{"formula": "SnGeBi2Te5", "sg": "R3m", "case": "+0.8% uniaxial strain along [1-100]", "xc": "rVV10", "lowest optical phonon frequency at Γ (imaginary shown as negative) [cm^-1]": 21.69}
{"formula": "tetragonal PtLaBa2", "sg": "P4/nmm, tetragonal", "xc": "DFT-r2SCAN", "net spin moment with SOC [μB per formula unit]": 0.09}
{"formula": "orthorhombic La3SbSe6", "sg": "Cmc21, orthorhombic", "xc": "r2SCAN+rVV10", "average electron effective mass [mₑ]": 1.10}
{"formula": "PdCr3Te8", "sg": "R-3m", "xc": "r2SCAN+rVV10", "total magnetic moment per atom [Bohr magnetons per atom]": 0.65}
{"formula": "tetragonal Co5Fe4", "sg": "I4/mmm, tetragonal", "xc": "PET-OMat-S (machine-learned potential)", "shear modulus (VRH average) [GPa]": 81.75, "aggregate Young's modulus Y (VRH) [GPa]": 212.0, "elastic stiffness constant C11 [GPa]": 231.8, "elastic stiffness constant C12 [GPa]": 144.2, "elastic stiffness constant C13 [GPa]": 143.6, "elastic stiffness constant C33 [GPa]": 235.6}
{"formula": "monoclinic CsHSeO4", "sg": "P21/c, monoclinic", "xc": "DFT-r2SCAN", "average Bader volume of Cs [Å^3]": 36.4, "average Bader volume of H [Å^3]": 1.4, "average Bader volume of Se [Å^3]": 9.0, "average Bader volume of O [Å^3]": 18.8}
{"formula": "rhombohedral RhNaTe2", "sg": "R-3m, rhombohedral", "xc": "PBEsol+DMFT", "largest long-lived d-shell local moment in the paramagnetic state [μ_B]": 0.024, "largest instantaneous d-shell magnetic moment [μ_B]": 1.127}
{"formula": "hexagonal AuPrGe", "sg": "P63mc, hexagonal", "xc": "DFT-r2SCAN", "formation energy per atom [eV/atom]": -0.93}